| formula | space group | case | method | remark | result |
|---|---|---|---|---|---|
| triclinic Ba$_3$SrMo$_4$O$_{16}$ | #1 | holes | HSE06 + spin-orbit coupling | The holes are so heavy that they may hop rather than move in bands, which the calculation assumes | thermoelectric power at 300 K and a carrier density of 1e+18 cm⁻³ 743 μV K⁻¹; thermoelectric power at 300 K and a carrier density of 1e+19 cm⁻³ 545 μV K⁻¹; thermoelectric power at 300 K and a carrier density of 1e+20 cm⁻³ 348 μV K⁻¹; thermoelectric power at 300 K and a carrier density of 1e+21 cm⁻³ 160 μV K⁻¹ |
| Au3TaTe4 | P-43m | at 300 K | r2SCAN+rVV10 | - | frequency at which the normalised accumulated lattice thermal conductivity reaches 50% 16 cm⁻¹; frequency at which the normalised accumulated lattice thermal conductivity reaches 90% 32 cm⁻¹ |
| monoclinic BaGe$_2$F$_6$ | #15 | - | r2SCAN | - | mean Ba Bader volume 24.5 Å³; mean Ge Bader volume 22.4 Å³; mean F Bader volume 15.0 Å³ |
| Sc3Pd2Al3Si | P-62m | - | r2SCAN | - | Fermi-level density of states 0.33 per eV per atom |
| orthorhombic Sr$_5$P$_4$ | #64 | - | HSE06 + spin-orbit coupling | - | thermopower S (undoped, T = 900 K) 9 μV K⁻¹ |
| rhombohedral Ba$_3$CeVS$_6$ | #167 | - | r2SCAN+rVV10 | - | occupied V 3d band centre relative to the VBM -1.40 eV; number of electrons in occupied 3p states per S atom 5.0; occupied S 3p band centre relative to the VBM -2.75 eV |
| monoclinic Cd$_2$SbAsBr$_2$ | #6 | - | r2SCAN+D3(BJ) | - | highest Gamma-point phonon wavenumber of the calculated cell 235.7 cm⁻¹ |
| orthorhombic La$_3$Ga$_3$Si | #44 | - | r2SCAN | - | magnetization M 0.15 μ_B/atom |
| tetragonal ScPt$_4$In$_3$ | #139 | - | r2SCAN | - | resistivity–mean free path product along the worst axis 38.9 ×10⁻¹⁶ Ω m² |
| trigonal Sr$_2$SCl$_2$ | #164 | on the lattice of Ca2SCl2 | HSE06+D3 | - | lowest q = 0 optical phonon frequency ν$_{opt}$ (minus sign if imaginary) 83.32 cm⁻¹ |
| tetragonal MnAg$_3$Zn$_4$ | #123 | - | MACE-MPA-0 (machine-learned potential) | - | lowest q = 0 optical phonon frequency ν$_{opt}$ (minus sign if imaginary) 48.26 cm⁻¹ |
| rhombohedral CaZrN$_2$ | #166 | - | r2SCAN | - | enthalpy of formation -1.77 eV atom⁻¹ |
| trigonal SrCa$_2$Se$_3$ | #164 | Ca antisite on the Sr site (CaSr), in the growth that favours it most | r2SCAN+rVV10 with HSE06 band edges | - | E$_f$(q = 0, E$_F$ = E$_{VBM}$) 0.01 eV |
| orthorhombic PtSi(100) grown on tetragonal Pb$_2$ZrTiO$_6$(110) [perovskite (100)] | - | - | r2SCAN+rVV10 | this method failed a lab check: work of separation | ideal work of separation (W$_{sep}$) 2.01 J m⁻² |
| orthorhombic lithium metagermanate | #36 | holes | HSE06 + spin-orbit coupling | - | maximum PF/τ at 300 K 27 ×10¹⁰ W/(m K² s); maximum PF/τ at 600 K 35 ×10¹⁰ W/(m K² s); maximum PF/τ at 900 K 33 ×10¹⁰ W/(m K² s) |
| NH4H2PO3 | P21/c | - | HSE06 | - | theoretical band gap 8.37 eV |